1. rocksalt calcium selenide (CaSe) (Fm-3m): r2SCAN, harmonic, at constant volume harmonic heat capacity at 298 K by r2SCAN 47.6 J/(mol K) [experiment: heat capacity = 48.1 J/(mol K) (B1, 298.15 K)]